Simulation summary

compound, symmetry, method, result
MgV2O6, C2/m, PET-OMAD-S (machine-learned potential), unit cell volume 236.0 Å³; number of atoms in the cell 18
ordered Sn0.5Si0.5O2, "Cmmm, orthorhombic", rigid-ion Morse (force field), unit cell volume 121.0 Å³; number of atoms in the cell 12
Sr2(CN2)Br2, C2/m, r²SCAN, unit cell volume (Z = 2) 323.1 Å³
HBO, R-3c, PBE, unit cell volume (hexagonal axes) 996.8 Å³; number of atoms in the cell 54
C4H4ILiO5, P21/c, r2SCAN+rVV10, unit cell volume (Z = 4) 724.8 Å³; volume per atom 12.08 Å³
demicheleite-(Br) (bismuth sulfobromide), -, rev-vdW-DF2, unit cell volume (Z = 4) 328.2 Å³
NiAs-type scandium monotelluride, -, PBEsol, unit cell volume 97.79 Å³; number of atoms in the cell 4; volume per atom 24.45 Å³
NaCdP, "F-43m, cubic", LDA, unit cell volume (Z = 4) 243.6 Å³; volume per atom 20.30 Å³
LaPdAuIn, R3m, r²SCAN, "unit cell volume (hexagonal axes, 12 atoms) 278.2 Å³"
Y2ScGaO6, "R3, rhombohedral", MACE-MPA-0 (machine-learned potential), "unit cell volume (hexagonal axes, 30 atoms) 388.8 Å³"
Ga3O3(PO4), "R3m, rhombohedral", r²SCAN, unit cell volume (hexagonal axes) 364.7 Å³; number of formula units Z 3; volume per atom 11.05 Å³
Tl3AlGa2S3Se3, Cm, rVV10, unit cell volume (Z = 2) 645.6 Å³
ordered Mo0.8W0.2, "P-1, triclinic", PBEsol, unit cell volume (5 atoms) 76.98 Å³
L12 Ni3Fe, Pm-3m, LDA, unit cell volume (Z = 1) 41.02 Å³
Ti3GeC2 MAX phase, -, rVV10, unit cell volume 151.0 Å³; number of formula units Z 2
HfZrO2, P-6, r²SCAN, unit cell volume 152.3 Å³; number of atoms in the cell 12
Na3LiCl2I2, "C2, monoclinic", PBEsol, unit cell volume 522.9 Å³; number of formula units Z 2
Ag7Ga5, "C2/m, monoclinic", PBEsol, unit cell volume (Z = 2) 396.0 Å³
In5AlAs4Sb2, "Pm, monoclinic", PET-OMAD-S (machine-learned potential), unit cell volume 352.4 Å³; number of formula units Z 1
Mn2AlSn2, "Cmce, orthorhombic", PBE, unit cell volume 688.0 Å³; number of formula units Z 8
Au2Cd3, "Cmcm, orthorhombic", r²SCAN, unit cell volume 382.4 Å³; number of formula units Z 4
3C-SiC, F-43m, LDA, unit cell volume (8 atoms) 81.48 Å³
Sn2CSi5, "Pm, monoclinic", PBE, unit cell volume (Z = 1) 165.8 Å³; volume per atom 20.72 Å³
TiRu7, "Fm-3m, cubic", PBEsol, unit cell volume (32 atoms) 433.5 Å³; volume per atom 13.55 Å³